Simulation summary

* Ba2MgCa (Imm2, #44): PET-OMAD-S (machine-learned potential) unit cell volume (8 atoms) 324.2 Å³
* LiCa2AgCl6 (R3, #146): DFT (PBEsol) unit cell volume (hexagonal axes) 710.9 Å³, number of atoms in the cell 30
* Li7Ir (Fm-3m, #225): r2SCAN meta-GGA unit cell volume 476.2 Å³, number of atoms in the cell 32
* Li3BO3 (P21/c): BLYP unit cell volume (28 atoms) 253.7 Å³
* Mn2AlB2 MAB phase (Cmmm, #65): PET-OMat-S (machine-learned potential) unit cell volume (10 atoms) 90.43 Å³, volume per atom 9.043 Å³
* V2Be3B (Cmcm, #63): r2SCAN meta-GGA unit cell volume 213.8 Å³, number of atoms in the cell 24
* LaSiGeTaO8 (I-4m2, #119): DFT (PBEsol) unit cell volume 291.2 Å³, number of atoms in the cell 24
* C2H12Ga2N2 (P21/c, #14): r²SCAN+D3(BJ) unit cell volume 337.7 Å³, number of atoms in the cell 36, volume per atom 9.380 Å³